First-principles data

## As1 Sc3 Te3 (P63/m)
r2SCAN+rVV10 results
shortest Sc–As bond length: 2.80 angstrom
shortest Sc–Te bond length: 2.87 angstrom

## Al1 Cu3 (Cmmm), on the lattice of NiCu3
r²SCAN results
electron-phonon resistivity at 300 K: 4 μΩ cm

## Fe1 O6 V2 (P42nm)
r2SCAN+U shifted to the HSE06 gap results
calculated E_onset − E_g: 0.13 eV
direct absorption onset at α = 10 μm⁻¹: 2.53 eV
coefficient of direct absorption for 589 nm light: 0.00 per μm
ideal solar cell efficiency for a 0.5 μm thick absorber with direct absorption only: 15.6 %

## YSF (yttrium fluorosulfide) (R-3m)
r²SCAN results
electric field gradient V_zz at S: 1.25 ×10²¹ V/m²
η_Q(S): 0.00
S NQCC (absolute value): 2.10 MHz
maximum sulfur nuclear quadrupole resonance (NQR) frequency: 1.05 MHz
electric field gradient V_zz at F: -2.13 ×10²¹ V/m²
η_Q(F): 0.00

## AlN(000-1) contacted by MgAg
r2SCAN with HSE06 band edges results
remark: this method failed its lab check
n-type Schottky barrier height: 2.09 eV
p-type Schottky barrier height: 3.52 eV

## HfSiO4 (I41/amd), P on Si's site next to interstitial H
PBE0 results
remark: some electrons of P_Si–H_i(-4) may be the host's own; some electrons of P_Si(-3) may be the host's own
pair binding energy (isolated defects minus complex) for (P_Si-H_i)^{4-} from P_Si^{3-} + H_i^{-}: -0.14 eV

## Sr2Pd2In (C2/c), at 300 K
r²SCAN results
remark: metallic, and in good metals electrons carry most of the heat; the lattice part leaves out scattering by electrons, so may be too high
Wiedemann–Franz electronic thermal conductivity at 300 K: 27 W m⁻¹ K⁻¹
lattice contribution to the thermal conductivity: 2.1 W m⁻¹ K⁻¹
κ_L (isotopically pure): 2.1 W m⁻¹ K⁻¹
phonon thermal conductivity for a grain size of 100 nm: 1.6 W m⁻¹ K⁻¹
thermal diffusivity due to phonons: 1.3 mm²/s
volumetric specific heat at constant volume: 1.58 MJ/(m³ K)
heat-capacity-weighted anharmonic phonon linewidth as a percentage of frequency: 1.5

## As1 In2 P1 (Pca21), (1 1 0) surface, 10.3 Å film
AM05 results
remark: doubtful: it includes the strain energy of another functional's geometry
γ_surf: 0.6 J m⁻²